{"compound": "BaLaO", "space_group": "P4/nmm, tetragonal", "method": "r2SCAN+rVV10", "volume of the unit cell [Å³]": 230.2, "number of atoms in the cell": 6}